Simulation summary

| Compound | Space group | Method | Result |
|---|---|---|---|
| monoclinic bismuth antimonide (BiSb) | C2/m, monoclinic | r2SCAN+D4 | conventional cell volume (Z = 4) 272.1 Å³ |
| rhombohedral Cd₂AuScTe₄ | R-3m, rhombohedral | r²SCAN | unit-cell volume (hexagonal axes, Z = 3) 832.1 Å³ |
| tetragonal YCu₄Zn₂ | I4/mmm, tetragonal | SevenNet-0 (machine-learned potential) | volume of the conventional unit cell (14 atoms) 210.8 Å³ |
| orthorhombic W₃NbRh₂ | Fmm2, orthorhombic | PET-MAD-S 1.6 (machine-learned potential) | volume of the conventional unit cell 386.5 Å³; number of formula units Z 4 |